With rev-vdW-DF2, we obtain for Hg4SSe2Te (R3m) a volume of the conventional unit cell (hexagonal axes, 24 atoms) of 748.1 Å³.
Calculations on VMgLiO4 (Cmcm) with PBE+D3 yield a cell volume (Z = 4) of 300.4 Å³.